{"formula": "CaMn6AlGe5", "sg": "Cm, monoclinic", "xc": "r²SCAN", "log moment slope with log volume": 1.17, "hydrostatic bulk modulus [GPa]": 68.0}
{"formula": "Ti5CuSb2", "sg": "I4/mcm, tetragonal", "xc": "r²SCAN", "remark": "without LO-TO splitting", "highest zone-center phonon frequency [cm⁻¹]": 343}
{"formula": "PdSbAs2", "sg": "C2/m, monoclinic", "xc": "r²SCAN", "mean Bader basin volume (Pd) [Å³]": 19.1, "mean Bader basin volume (Sb) [Å³]": 23.1, "mean Bader basin volume (As) [Å³]": 20.7}
{"formula": "Ag3CrO4F", "sg": "P-43m", "xc": "r²SCAN", "highest NQR line (O) [MHz]": 0.432, "field gradient Vzz (F) [×10²¹ V/m²]": 0.00}
{"formula": "RuPtCoNi5", "sg": "P4/mmm, tetragonal", "xc": "SevenNet-0 (machine-learned potential)", "lowest optical phonon at the zone centre (negative if imaginary) [cm⁻¹]": 91.14}
{"formula": "Cs2SiB4O9", "sg": "C2, monoclinic", "xc": "r²SCAN", "energy above hull [meV/atom]": 0.0, "cohesive energy [eV/atom]": 6.19, "density [g/cm³]": 3.51}
{"formula": "Li2ScMnSe4", "sg": "P2/m, monoclinic", "case": "neutral missing Se atom (next to 3 Li, 2 Mn and 1 Sc), relative to the pure elements, supercell of 32 atoms", "xc": "PET-OMat-S (machine-learned potential)", "formation energy [eV]": 1.09}
{"formula": "zinc blende TiN", "xc": "MS-B86bl", "density of states within about 0.2 eV of the Fermi level [states/eV per atom]": 0.384, "mean Fermi velocity [10⁵ m/s]": 5.561, "energy relative to the rocksalt structure [meV/atom]": 314.9}
{"formula": "Cr(C3H6O)2(SCN)2", "sg": "P-1, triclinic", "xc": "r2SCAN+rVV10", "distance to the next valence band of its spin [eV]": 1.04}
{"formula": "MgNi7P2", "sg": "I4/mmm, tetragonal", "xc": "r²SCAN", "formation energy [eV per atom]": -0.38}
{"formula": "Ti2AuSn", "sg": "I4/mmm, tetragonal", "xc": "r²SCAN", "log moment slope with log volume": 0.71, "hydrostatic bulk modulus [GPa]": 129}
{"formula": "Cu2Zn3(AsO4)4", "sg": "P1, triclinic", "xc": "r²SCAN", "energy above hull [meV/atom]": 90, "cohesive energy [eV/atom]": 3.98, "density [g/cm³]": 4.71}
{"formula": "Ra2YMoO6", "sg": "Fm-3m, cubic", "xc": "GGA-PBEsol", "formation energy [eV per atom]": -2.84}
{"formula": "MnAl2Te4", "sg": "P-42m", "xc": "r2SCAN+SOC", "magnetic anisotropy constant [MJ/m³]": -0.17, "magnetic anisotropy energy [meV per magnetic atom]": -0.23}
{"formula": "Y4Ni3FeO12", "sg": "P-1, triclinic", "xc": "r2SCAN+U", "log moment slope with log volume": 0.42, "hydrostatic bulk modulus [GPa]": 182}
{"formula": "LiZrSb", "sg": "P4/nmm", "xc": "r2SCAN+rVV10", "shear modulus [GPa]": 44, "Young's modulus [GPa]": 111}
{"formula": "a-Al25Hf12.5O62.5", "case": "Cr atom occupying an Al site, site-averaged", "xc": "HSE", "remark": "this method failed its lab check; a learned potential made the glass", "transition level above valence band (+2/+1) [eV]": 0.93, "transition level below conduction band (+2/+1) [eV]": 4.80, "transition level above valence band (+1/0) [eV]": 2.06, "transition level below conduction band (+1/0) [eV]": 3.67}
{"formula": "InSn5Se6", "sg": "C2/m, monoclinic", "xc": "r2SCAN+rVV10", "interband ε2 (0.5 eV)": 35, "interband ε2 (0.75 eV)": 21, "interband ε2 (1 eV)": 14, "interband ε2 (1.25 eV)": 19, "interband ε2 (1.5 eV)": 23, "interband ε2 (2 eV)": 32}
{"formula": "quartz-type GeO2", "case": "vanadium atom occupying a Ge lattice site, 1 of 9 replaced", "xc": "HSE", "substitution energy [eV]": -2.29}
{"formula": "Ho3FeO6", "sg": "R-3, rhombohedral", "xc": "r²SCAN", "formation energy [eV per atom]": -3.36}
{"formula": "LaCoSi", "sg": "P4/nmm, tetragonal", "case": "double counting: fixed, bands: pbesol, kelvin: 600", "xc": "PBEsol+DMFT at 600 K with a fixed double counting, paramagnetic", "paramagnet's gap by DMFT [eV]": 0.0, "mass enhancement by DMFT": 1.60, "electronic heat capacity coefficient γ by DMFT, per formula unit [mJ/(mol K²)]": 11.5, "paramagnet's largest lasting local moment along one axis by DMFT [μB]": 0.30, "largest instantaneous local moment along one axis by DMFT [μB]": 1.43}
{"formula": "Ba3Sr", "sg": "Cmmm", "xc": "r²SCAN", "remark": "doubtful", "mean Fermi velocity [10⁵ m/s]": 2.830}
{"formula": "VW2MoCr", "sg": "P21/m", "xc": "r²SCAN", "electrons per atom (filled shells, V 3d)": 3.8, "band centre from the Fermi level (filled shells, V 3d) [eV]": -1.85, "electrons per atom (filled shells, W 5d)": 4.9, "band centre from the Fermi level (filled shells, W 5d) [eV]": -2.94, "electrons per atom (filled shells, Mo 4d)": 5.3, "band centre from the Fermi level (filled shells, Mo 4d) [eV]": -2.68}
{"formula": "SrPtSb", "sg": "P6_3/mmc, hexagonal", "xc": "r2SCAN+rVV10", "states at Fermi level with spin-orbit coupling [per eV per atom]": 0.55}